First-principles data

compound	space group	system	theory	remark	result
Cu4SeS3	R-3m	-	r²SCAN+rVV10	-	ΔH_f -0.2 eV atom⁻¹
SmPmN2	R-3m	-	r²SCAN+rVV10	-	ρ_calc 8.24 g/cc; ΔE vs. competing phases -1 meV/atom
L10 PtNi	-	-	MACE-MPA-0 (machine-learned potential)	doubtful: the cell and its end members may not have kept one structure	ΔH_mix from the Fm-3m end members Pt and Ni -93.83 meV/atom
Ga4Rb4SiBr12	R3	-	r²SCAN+rVV10	-	calculated E_g (direct) 3.61 eV
SnCdEu	P-62m	-	r²SCAN+rVV10	the magnetic order is undecided	magnetic moment 2.3 Bohr magnetons per atom
RuCrCa2O6	P21/m	-	r²SCAN+U	-	magnetic moment 0.0 Bohr magnetons per atom
Co2CsS3	Cmcm	transition: Néel	PBE force theorem	-	Curie–Weiss temperature from the magnetic force theorem -447 K
GaV3N	I4mm	-	r²SCAN	-	ρ_calc 6.45 g/cc; E_coh 4.91 eV atom⁻¹; N(E_F) 0.554 per eV per atom